Within HISS, V4InC2As (11-20) (P-6m2) (7.6 Å film) is found to have a calculated band gap of 0.00 eV.
Within r2SCAN+rVV10 with dielectric-dependent hybrid r2SCAN band edges, tetragonal CuInS2(101) covered by tetragonal CuAlSe2(101), coincidence cell 3 (remark: this method missed its lab check) is found to have a valence-band edge of CuAlSe2 above that of CuInS2 of -0.44 eV and a conduction-band edge of CuAlSe2 above that of CuInS2 of 0.97 eV.
C2H16N2Na4O16P4Zn (P-1) was studied in r2SCAN+rVV10, where its first-order pressure coefficient of the electronic gap equals 120 meV/GPa, its calculated volumetric deformation potential of the energy gap equals -5.64 eV, its calculated aV (lowest direct gap) equals -5.64 eV and its hydrostatic bulk modulus equals 46.9 GPa.
Within DFT-r2SCAN, Fr2RbRuF6 (Fm-3m) is found to have an effective mass of electrons of 15.00 m_e.
Within DFT-r2SCAN, Zr6ZnTe2 (P-62m) is found to have a n(Te 5p) per atom summed over filled states of 4.2 and a normalized first moment of the occupied Te 5p projected density of states about EF of -5.25 eV.
Within r2SCAN+rVV10, C4H6CaN6O8P2 (P2_1/c) is found to have a maximum phonon frequency of 3411 cm⁻¹, a maximum longitudinal phonon frequency at the Gamma point of 3411 cm⁻¹, a mean vibrational frequency of 892 cm⁻¹, a Debye temperature from the first moment of the phonon density of states of 1711 K, a largest phonon DOS gap of 1354 cm⁻¹ and a ZPVE of 165.9 meV per atom.
Within r2SCAN shifted to the HSE06 gap, AgNb2F11 (Ibam) is found to have a refractive index na at 589 nm of 1.59, a refractive index nb at 589 nm of 1.67 and a refractive index for 589 nm light polarised parallel to the c-axis of 1.66.
Cd2ZnS2Te (11-20) (P3m1) (8.3 Å film) was studied in DFT-HSE06, where its surface ionisation energy equals 5.92 eV.
Within a learned potential, on slabs that it relaxed and DFT didn't, Pt2Sc2O7 (Fd-3m) is found to have a Wulff shape flatness (MLIP-relaxed slabs, no DFT relaxation) of 1 and an elongation of the equilibrium crystal shape from slabs relaxed with a machine-learned potential rather than DFT of 1.
Within r2SCAN+rVV10, Ag(111) in contact with YAlO3(001) (remark: this method failed a lab check: a work of adhesion's change between two substrates) is found to have a W_sep of 0.87 J/m², a work of adhesion Wad (at most 2γ_metal) of 0.87 J/m² and an angle of contact of 107 degrees.
The point defect Ce_Zn in ilmenite-type ZnTiO3 (R-3) was studied in r2SCAN with HSE06 band edges, where its unpaired-electron count n_unp at a net charge of +2 equals 0.00 and its unpaired-electron count n_unp at a net charge of +1 equals 1.
FeNi4Al6 (Immm) was studied in DFT-r2SCAN, where its magnetic moment per atom equals 0.00 μ_B/atom.
N-type carriers in YTiO3F (C2/m) was studied in r2SCAN+SOC (remark: The electrons are so heavy that they may hop rather than move in bands, which the calculation assumes), where its maximum power factor per unit relaxation time (PF/τ) at room temperature equals 11 ×10¹⁰ W/(m K² s), its maximum power factor per unit relaxation time (PF/τ) at 600 K equals 15 ×10¹⁰ W/(m K² s) and its maximum power factor per unit relaxation time (PF/τ) at 900 K equals 17 ×10¹⁰ W/(m K² s).
CaRh2B2 (Fddd) was studied in DFT-r2SCAN, where its electron–phonon coupling constant λ equals 0.22, its partial λ of the lowest three phonon branches relative to λ_tot equals 20 %, its superconducting critical temperature Tc equals 0.00 K, its superconducting Tc from anisotropic theory equals 0.00 K, its γ (with electron-phonon mass enhancement) equals 2.2 mJ/(K² mol of formula units) and its electronic density of states N(EF) for both spin directions equals 0.15 per eV per atom.
CdInPTe (R3m) was studied in DFT (LDA), where its cell volume per atom equals 28.3 Å^3/atom.
Within DFT-r2SCAN, Ba2Pd4GeAs3 (P-4m2) is found to have an average Bader charge of Ba of 1.29 e, an average Bader charge of Pd of -0.38 e, an average Bader charge of Ge of 0.09 e and an average Bader charge of As of -0.38 e.